Within DFT (r2SCAN), Ti4AlSi7 [I-4m2] is found to have a conventional cell volume of 344.4 Å³ and a number of atoms in the cell of 24. Within PET-OMAD-S (machine-learned potential), ZnPt [No. 221] is found to have a unit cell volume (2 atoms) of 27.78 Å³. Within BEEF-vdW, W₄Se₅Te₃ [No. 156] is found to have a unit cell volume of 287.6 Å³ and a number of atoms in the cell of 12. Within DFT (r2SCAN), NaBaAgSiO4 [P-42c] is found to have a unit cell volume (16 atoms) of 229.6 Å³ and a volume per atom of 14.35 Å³. Nb₄ZnGaC₂ [No. 187] was studied in DFT (r2SCAN), where its unit cell volume (8 atoms) equals 116.2 Å³ and its volume per atom equals 14.53 Å³. Within DFT (PBEsol), V₁₂Mo₂SiGe [No. 202] is found to have a unit cell volume of 853.4 Å³, a number of atoms in the cell of 64 and a volume per atom of 13.33 Å³. Within r2SCAN+U, AgCuRhTiO₄ [No. 6] is found to have a unit cell volume (Z = 10) of 1004 Å³. Within DFT (r2SCAN), K₄Pt₅I₆Cl₁₂ [No. 2] is found to have a volume of the conventional unit cell (27 atoms) of 863.2 Å³.